Calculated properties

Crystal & Symmetry & Method & Remark & Result \\
\hline
GaTeCl & Pnnm & r²SCAN+rVV10 & - & unit cell volume 344.0 Å³; number of formula units Z 4; volume per atom 28.67 Å³ \\
GaInPSb & P3m1 & PET-OMAD-S (machine-learned potential) & - & unit cell volume 107.4 Å³; number of atoms in the cell 4 \\
TcRbF$_5$ & P4/mmm & HSE06+D3 & - & unit cell volume (Z = 1) 128.7 Å³ \\
Na2S & P42/mnm & DFT-LDA & - & unit cell volume 154.6 Å³; number of formula units Z 2 \\
In$_2$AlMnBa & P4/mmm & r2SCAN meta-GGA & - & unit cell volume (5 atoms) 124.1 Å³ \\
LuYN$_2$ & P-3m1 & rSCAN & - & unit cell volume 167.0 Å³; number of formula units Z 3 \\
InNaS$_2$ & R-3m & LAK & - & unit cell volume (hexagonal axes) 255.2 Å³; number of atoms in the cell 12 \\
Ni2CuIn2 & P-3m1 & r2SCAN meta-GGA & - & unit cell volume 79.05 Å³; number of atoms in the cell 5; volume per atom 15.81 Å³ \\
Cu$_5$Ni$_4$ & I4/mmm & r2SCAN meta-GGA & - & unit cell volume (Z = 2) 197.6 Å³ \\
CdNa$_2$Te$_2$ & P3m1 & DFT (PBEsol) & - & unit cell volume (Z = 1) 149.4 Å³; volume per atom 29.87 Å³ \\
Ni2PtI9 & P3 & MACE-MPA-0 (machine-learned potential) & - & unit cell volume (12 atoms) 396.6 Å³ \\
Bi$_6$Te$_5$Se & P3m1 & DFT-LDA & - & unit cell volume (12 atoms) 387.9 Å³ \\
K3Np2PuS6 & C2/m & r²SCAN+rVV10 & - & unit cell volume (24 atoms) 645.4 Å³; volume per atom 26.89 Å³ \\
AuIrBa$_2$N & P4/mmm & r²SCAN+rVV10 & - & unit cell volume (5 atoms) 123.1 Å³; volume per atom 24.63 Å³ \\
Mn$_2$SrAs$_2$ & P-3m1 & DFT (PBE) & - & unit cell volume 112.4 Å³; number of atoms in the cell 5; volume per atom 22.49 Å³ \\
rock-salt GaN & Fm-3m & SCAN & - & unit cell volume 74.81 Å³; number of formula units Z 4; volume per atom 9.351 Å³ \\
TaTiSiGe & Pmmm & rev-vdW-DF2 & - & unit cell volume (8 atoms) 127.4 Å³ \\
GaCu$_3$ & P6$_3$/mmc & r2SCAN meta-GGA & - & unit cell volume (Z = 2) 97.12 Å³ \\
AlCu & Pmma & EAM (force field) & doubtful: it relaxed to a cell whose proportions differ from the given one's by over 8% & unit cell volume (Z = 2) 58.13 Å³ \\
VTaC$_2$ & Pmm2 & DFT (PBE) & - & unit cell volume (Z = 1) 42.29 Å³ \\
Ti$_2$HfC$_3$ & I4/mmm & SevenNet-l3i5 (machine-learned potential) & - & unit cell volume (12 atoms) 133.4 Å³; volume per atom 11.12 Å³ \\
Cd$_2$ZnPbSe$_2$Te$_2$ & Cm & PET-OMAD-S (machine-learned potential) & - & unit cell volume 484.3 Å³; number of atoms in the cell 16; volume per atom 30.27 Å³ \\
GaAl4N5 & R3m & r²SCAN+rVV10 & - & unit cell volume (hexagonal axes) 317.1 Å³; number of formula units Z 3; volume per atom 10.57 Å³ \\
BiIn$_6$Ba$_2$Sb & Amm2 & PET-OMat-S (machine-learned potential) & - & unit cell volume 683.3 Å³; number of formula units Z 2; volume per atom 34.16 Å³ \\
Be2Cd3STe4 & Imm2 & MACE-MPA-0+D3(BJ) (machine-learned potential) & - & unit cell volume 538.0 Å³; number of atoms in the cell 20 \\
NiIrRu$_2$Si$_8$ & P2/m & PET-OMat-S (machine-learned potential) & - & unit cell volume (12 atoms) 179.2 Å³; volume per atom 14.93 Å³ \\
CaTe & Pm-3m & rVV10 & - & unit cell volume (Z = 1) 61.03 Å³ \\
SiP & Pnnm & r2SCAN meta-GGA & - & unit cell volume (Z = 4) 164.2 Å³; volume per atom 20.52 Å³ \\
AgTi$_2$ & I4/mmm & revTPSS & - & unit cell volume (Z = 2) 100.5 Å³ \\
Ni$_2$TiP$_2$ & P-3m1 & r2SCAN meta-GGA & - & unit cell volume (Z = 1) 66.16 Å³; volume per atom 13.23 Å³ \\
NaB$_2$AsO$_6$ & C2/c & r2SCAN meta-GGA & - & unit cell volume (Z = 4) 331.6 Å³ \\
HfLu$_2$O$_4$I$_2$ & I4/mmm & r²SCAN+rVV10 & - & unit cell volume 329.2 Å³; number of atoms in the cell 18; volume per atom 18.29 Å³ \\